Calculations on cubic cesium potassium antimonide with DFT-r2SCAN yield an average volume per atom of 40.4 Å^3/atom.